When the point defect K_Ba in BaBi₂O₄ (No. 12) is calculated with DD-RSH-CAM (remark: further charges may be stable), the acceptor level (0/1-) above Ev is 1.14 eV and the acceptor level (0/1-) below Ec is 3.41 eV.
When F on O's site in DyMoO4Cl (C2/m) (site 8j at 0.2 0.31 0.15) is calculated with r2SCAN with HSE06 band edges (remark: 4f levels left out), the donor level (1+/0) above Ev is 2.67 eV and the donor level (1+/0) below Ec is 1.13 eV.